Simulation summary

Calculations on Pd$_7$SeTe$_8$ (P3m1) (near pair) with DFT-r2SCAN yield a shortest Se–Se distance of 3.195 Å.